Simulation summary

[PBEsol+DMFT] ZrNbN2 (P4/mmm): γel = 4.628 mJ/(mol K²)